First-principles data

AgGa(SO4)2 (space group C2/m); r2SCAN+rVV10; bulk modulus K 64 GPa
La8As3P3N (space group R-3m); r2SCAN+rVV10; bulk modulus K 72 GPa
strontium manganese nitride (SrMnN2) (space group P21/c, No. 14); r2SCAN meta-GGA; bulk modulus K 77 GPa
barium praseodymium manganese oxide (BaPrMn2O5) (space group P4/mmm, No. 123); r2SCAN+U; bulk modulus K 131 GPa
SnGeO4 (space group Cmmm, No. 65); r2SCAN meta-GGA; bulk modulus K 230 GPa
molybdenum gallium germanide (Mo4GaGe) (space group P4/mmm, No. 123); MACE-MPA-0 (machine-learned potential); bulk modulus K 222 GPa
ZnGeAs2 (space group R3m); r2SCAN meta-GGA; bulk modulus K 65 GPa
lanthanum copper sulfide (LaCu3S3) (space group P-31m, No. 162); r2SCAN meta-GGA; bulk modulus K 81 GPa
GaAl2PAs2 (space group Immm); GFN1-xTB (tight binding); bulk modulus K 83 GPa
copper silicide (Cu8Si) (space group I4/mmm, No. 139); r2SCAN meta-GGA; bulk modulus K 166 GPa
CrFe intermetallic (space group Cmme, No. 67); r2SCAN meta-GGA; bulk modulus K 216 GPa
cubic perovskite TlMnCl3 (space group Pm-3m); r2SCAN+U+rVV10; bulk modulus K 41 GPa